DFT results

PBEsol predicts that CoBaO₂ (space group Cmcm) has a unit cell volume of 249.2 Å³, a number of formula units Z of 4 and a volume per atom of 15.57 Å³. PBEsol predicts that VCo3Se6 (space group R-3) has a conventional cell volume (hexagonal axes, Z = 3) of 505.5 Å³. r2SCAN predicts that Zn₄Mg₃ (space group P6₃/m) has a volume of the unit cell of 237.2 Å³ and a number of atoms in the cell of 14. rev-vdW-DF2 predicts that HgPbSe₂ (space group P3m1) has a cell volume V (8 atoms) of 230.1 Å³.